Calculated properties

compound  space group  system  method  remark  formation energy for E_F in the middle of the band gap [eV]
I3O9Tl2  No. 2  O vacancy, Wyckoff 2i, x = 0.41, y = 0.2, z = 0.41, at equilibrium with the decomposition phases  r2SCAN with HSE06 band edges  further charges may be stable; From another starting structure this defect rearranged the whole cell, so a lower form exists, its energies are upper limits, and its levels may be wrong  1.39
ordered W0.5Mo0.5Se2  No. 187  antisite Mo on the W sublattice, in the growth limit that most favours this defect  r2SCAN+rVV10 with HSE06 band edges  -  -0.05
AlLa2O6Sc  No. 14  O vacancy, Wyckoff 4e, fractional coordinates (0.19, 0.01, 0.26), defect formation energy minimized over allowed chemical potentials  r2SCAN with HSE06 band edges  -  -0.24
B1 barium oxide  -  substitutional Co on the Ba site, in the growth limit that most favours this defect  r2SCAN with HSE06 band edges  further charges may be stable  1.58
KNaS  No. 62  substitutional F on the S site, in the growth limit that most favours this defect  r2SCAN with HSE06 band edges  -  0.22
Bi3LaSe6  No. 11  substitutional N on the Se site, Wyckoff 2e, fractional coordinates (0.97, 0.25, 0.11), defect formation energy minimized over allowed chemical potentials  r2SCAN+rVV10 with HSE06 band edges  further charges may be stable  2.95
FeSbSe  No. 14  substitutional S on the Se site, in the growth limit that most favours this defect  r2SCAN with HSE06 band edges  -  0.03
CuLuS3Sr  No. 63  Lu vacancy, in the growth limit that most favours this defect  r2SCAN with HSE06 band edges  -  1.06